Calculated properties

KB3C (Pnma, No. 62) was studied in r²SCAN, where its density ρ equals 2.85 g/cm³ and its cohesive energy equals 5.29 eV/atom.
Within r2SCAN+rVV10, RbCuSe (Cmcm, No. 63) is found to have a density ρ of 3.97 g/cm³, a decomposition energy (negative if stable) of -7 meV atom⁻¹ and a cohesive energy of 3.35 eV/atom.
Ba5PdSn2 (Fmmm) was studied in r²SCAN, where its density ρ equals 5.22 g/cm³, its decomposition energy (negative if stable) equals 64 meV atom⁻¹, its cohesive energy equals 3.26 eV/atom and its total density of states (TDOS) at EF equals 0.61 per eV per atom.
Within GGA-PBE, CaNi2As2 (I4/mmm, No. 139) is found to have a density ρ of 6.07 g/cm³, a decomposition energy (negative if stable) of -36 meV atom⁻¹, a cohesive energy of 4.14 eV/atom and a total density of states (TDOS) at EF of 0.50 per eV per atom.
Within r²SCAN, LaTiTaO6 (P212121, No. 19) is found to have a density ρ of 6.78 g/cm³, a decomposition energy (negative if stable) of -17 meV atom⁻¹ and a cohesive energy of 7.21 eV/atom.
BaZnSi (P4/nmm, No. 129) was studied in GGA-PBE, where its density ρ equals 4.92 g/cm³, its decomposition energy (negative if stable) equals 34 meV atom⁻¹, its cohesive energy equals 2.88 eV/atom and its total density of states (TDOS) at EF equals 0.12 per eV per atom.
Within r²SCAN, LiYPtSb (F-43m, No. 216) is found to have a density ρ of 8.77 g/cm³, a cohesive energy of 4.29 eV/atom and a total density of states (TDOS) at EF of 0.736 per eV per atom.
HfTiIr2Sn2 (P-6) was studied in r²SCAN, where its density ρ equals 12.85 g/cm³, its cohesive energy equals 5.99 eV/atom and its total density of states (TDOS) at EF equals 0.37 per eV per atom.